Computed values

Lu₂MgGe₂ (P4/mbm), hole-type charge carriers
functional: HSE06 with spin–orbit coupling
maximum power factor per unit relaxation time (PF/τ) at 300 K: 0.23 ×10¹⁰ W/(m K² s)
maximum power factor per unit relaxation time (PF/τ) at 600 K: 0.58 ×10¹⁰ W/(m K² s)
maximum power factor per unit relaxation time (PF/τ) at 900 K: 0.91 ×10¹⁰ W/(m K² s)

Sr₂(O₂)F₂ (C2/m), electron transport
functional: HSE06 with spin–orbit coupling
peak τ-scaled power factor σS²/τ at 300 K under the constraint abs(S) ≥ 100 μV K⁻¹: 16 ×10¹⁰ W/(m K² s)

In₃HfF₇ (Cm), electron transport
functional: HSE06 with spin–orbit coupling
maximum power factor per unit relaxation time (PF/τ) at 300 K: 6.2 ×10¹⁰ W/(m K² s)
maximum power factor per unit relaxation time (PF/τ) at 600 K: 14 ×10¹⁰ W/(m K² s)
maximum power factor per unit relaxation time (PF/τ) at 900 K: 24 ×10¹⁰ W/(m K² s)

AgAlTeSe (Cc), hole-type charge carriers
functional: HSE06 with spin–orbit coupling
maximum power factor per unit relaxation time (PF/τ) at 300 K: 13 ×10¹⁰ W/(m K² s)
maximum power factor per unit relaxation time (PF/τ) at 600 K: 27 ×10¹⁰ W/(m K² s)
maximum power factor per unit relaxation time (PF/τ) at 900 K: 35 ×10¹⁰ W/(m K² s)

Ba₃ThSe₇ (Imm2), hole-type charge carriers
functional: r²SCAN with spin–orbit coupling
remark: The undoped crystal's own electrons and holes change the coefficient by 10 μV/K or more up to 10¹⁹ per cm³ at 900 K, and the second set's often at heavier doping and lower temperature too. Those values hang on the gap, and on giving electrons and holes the same relaxation time. r2SCAN usually makes a gap too narrow. HSE06 gives these bands a gap of 1.72 eV
maximum power factor per unit relaxation time (PF/τ) at 300 K: 10 ×10¹⁰ W/(m K² s)
maximum power factor per unit relaxation time (PF/τ) at 600 K: 13 ×10¹⁰ W/(m K² s)
maximum power factor per unit relaxation time (PF/τ) at 900 K: 14 ×10¹⁰ W/(m K² s)

Mg₂Cd₃Se₅ (I-4m2), electron transport
functional: r²SCAN with spin–orbit coupling
maximum power factor per unit relaxation time (PF/τ) at 300 K: 1.6 ×10¹⁰ W/(m K² s)
maximum power factor per unit relaxation time (PF/τ) at 600 K: 4.3 ×10¹⁰ W/(m K² s)
maximum power factor per unit relaxation time (PF/τ) at 900 K: 7.6 ×10¹⁰ W/(m K² s)

AuGeP (C2), hole-type charge carriers
functional: r²SCAN with spin–orbit coupling
remark: The undoped crystal's own electrons and holes change the coefficient by 10 μV/K or more up to 10¹⁸ per cm³ at 600 K and up to 10¹⁹ at 900 K, and the second set's often at heavier doping and lower temperature too. Those values hang on the gap, and on giving electrons and holes the same relaxation time. r2SCAN usually makes a gap too narrow. HSE06 gives these bands a gap of 0.57 eV
maximum power factor per unit relaxation time (PF/τ) at 300 K: 18 ×10¹⁰ W/(m K² s)
maximum power factor per unit relaxation time (PF/τ) at 600 K: 55 ×10¹⁰ W/(m K² s)
maximum power factor per unit relaxation time (PF/τ) at 900 K: 97 ×10¹⁰ W/(m K² s)

β-GaSe (P63/mmc), electrons
functional: r²SCAN with spin–orbit coupling
maximum power factor per unit relaxation time (PF/τ) at 300 K: 22 ×10¹⁰ W/(m K² s)
maximum power factor per unit relaxation time (PF/τ) at 600 K: 61 ×10¹⁰ W/(m K² s)
maximum power factor per unit relaxation time (PF/τ) at 900 K: 100 ×10¹⁰ W/(m K² s)

Rb3PdF5 (P4/mbm), electrons
functional: HSE06 with spin–orbit coupling
remark: The electrons are so heavy that they may hop rather than move in bands, which the calculation assumes
maximum power factor per unit relaxation time (PF/τ) at 300 K: 1.7 ×10¹⁰ W/(m K² s)
maximum power factor per unit relaxation time (PF/τ) at 600 K: 0.90 ×10¹⁰ W/(m K² s)
maximum power factor per unit relaxation time (PF/τ) at 900 K: 0.61 ×10¹⁰ W/(m K² s)

CaLa₂PdO₆ (P2₁/c), electron transport
functional: r²SCAN with spin–orbit coupling
maximum power factor per unit relaxation time (PF/τ) at 300 K: 21 ×10¹⁰ W/(m K² s)
maximum power factor per unit relaxation time (PF/τ) at 600 K: 34 ×10¹⁰ W/(m K² s)
maximum power factor per unit relaxation time (PF/τ) at 900 K: 35 ×10¹⁰ W/(m K² s)

K₄ZnAs₂ (R-3m), electron transport
functional: r²SCAN with spin–orbit coupling
maximum power factor per unit relaxation time (PF/τ) at 300 K: 2.1 ×10¹⁰ W/(m K² s)
maximum power factor per unit relaxation time (PF/τ) at 600 K: 5.9 ×10¹⁰ W/(m K² s)
maximum power factor per unit relaxation time (PF/τ) at 900 K: 11 ×10¹⁰ W/(m K² s)

Ti(CO3)2 (P21/c), electrons
functional: r²SCAN with spin–orbit coupling
maximum power factor per unit relaxation time (PF/τ) at 300 K: 4.1 ×10¹⁰ W/(m K² s)
maximum power factor per unit relaxation time (PF/τ) at 600 K: 11 ×10¹⁰ W/(m K² s)
maximum power factor per unit relaxation time (PF/τ) at 900 K: 18 ×10¹⁰ W/(m K² s)

Ca3Te2Se (Immm), holes
functional: HSE06 with spin–orbit coupling
maximum power factor per unit relaxation time (PF/τ) at 300 K: 3.6 ×10¹⁰ W/(m K² s)
maximum power factor per unit relaxation time (PF/τ) at 600 K: 12 ×10¹⁰ W/(m K² s)
maximum power factor per unit relaxation time (PF/τ) at 900 K: 22 ×10¹⁰ W/(m K² s)

MgNb₂O₄ (Pbcm), electron transport
functional: HSE06 with spin–orbit coupling
maximum power factor per unit relaxation time (PF/τ) at 300 K: 19 ×10¹⁰ W/(m K² s)
maximum power factor per unit relaxation time (PF/τ) at 600 K: 40 ×10¹⁰ W/(m K² s)
maximum power factor per unit relaxation time (PF/τ) at 900 K: 55 ×10¹⁰ W/(m K² s)

AgScSnS₄ (Imma), electron transport
functional: HSE06 with spin–orbit coupling
peak τ-scaled power factor σS²/τ at 300 K under the constraint abs(S) ≥ 100 μV K⁻¹: 1.9 ×10¹⁰ W/(m K² s)
peak τ-scaled power factor σS²/τ at 600 K under the constraint abs(S) ≥ 100 μV K⁻¹: 5.1 ×10¹⁰ W/(m K² s)
peak τ-scaled power factor σS²/τ at 900 K under the constraint abs(S) ≥ 100 μV K⁻¹: 15 ×10¹⁰ W/(m K² s)

LiNO₃ (R-3c), hole-type charge carriers
functional: HSE06 with spin–orbit coupling
maximum power factor per unit relaxation time (PF/τ) at 300 K: 44 ×10¹⁰ W/(m K² s)
maximum power factor per unit relaxation time (PF/τ) at 600 K: 55 ×10¹⁰ W/(m K² s)
maximum power factor per unit relaxation time (PF/τ) at 900 K: 57 ×10¹⁰ W/(m K² s)